Simulation summary

At the PBE+D3(BJ) level, Ba3Si2 [P43212] shows a volume of the unit cell of 656.9 Å³, a number of formula units Z of 4 and a volume per atom of 32.84 Å³.
According to DFT-PBEsol, Zr3TiN4 [No. 139] has a volume of the unit cell of 180.1 Å³ and a number of formula units Z of 2.
At the r2SCANh level, Bi17Sc6SbO36 [No. 1] shows a volume of the unit cell (Z = 1) of 964.8 Å³.
At the PET-OMAD-S (machine-learned potential) level, AuInSn2 [No. 99] shows a volume of the unit cell of 93.07 Å³ and a number of formula units Z of 1.